Simulation summary

We ran HSE on Pb15PtS32 in I4 and found that its total magnetic moment is 0.00 μB per formula unit.

When LuSb3O9 in P21/m is calculated with r2SCAN+rVV10, the net moment per formula unit is 0.00 μB.

We ran r²SCAN on LuBi2O4Cl in P4/mmm and found that its total magnetic moment is 0.00 μB/formula unit.

We ran r²SCAN on Hf2ZrB2C2 in R-3m and found that its magnetic moment is 0.00 μB per formula unit.

We ran r²SCAN on Ti3NbAs2 in Immm and found that its magnetic moment is 0.00 μB per formula unit.

We ran GGA-PBE on Fe3CoPt2 in P3m1 (remark: another spin order may be lower) and found that its net moment per formula unit is 10.07 μB.

We ran r2SCAN+rVV10 on Cu(O2)F in C2221 and found that its net magnetic moment per f.u. is 0.00 Bohr magnetons.

When MgInI3 in Pnma is calculated with r²SCAN, the net magnetic moment per f.u. is 0.00 Bohr magnetons.

When orthorhombic MnP in Pnma is calculated with r²SCAN, the total magnetic moment is 0.00 μB per formula unit.

When AgPtO2 in P2/m is calculated with HSE, the net magnetic moment per f.u. is 0.00 Bohr magnetons.

When Pd3Co5 in Pmm2 is calculated with r²SCAN (remark: another spin order may be lower), the net magnetic moment is 10.62 μB per formula unit.

When Li2Ag3ReO6 in C2/m is calculated with HSE, the magnetic moment is 0.00 μB/formula unit.

We ran GGA-PBE on Sc2H in Pmc21 and found that its magnetic moment is 0.00 μB/formula unit.

We ran r²SCAN on ScNbGaC in P-3m1 and found that its net magnetic moment per f.u. is 0.00 Bohr magnetons.

When NaGaO2 in I-42d is calculated with r2SCAN+rVV10, the total spin moment per formula unit is 0.00 μB.

We ran r²SCAN on LiFe3CoSi5 in Cm and found that its net magnetic moment is 0.00 μB/formula unit.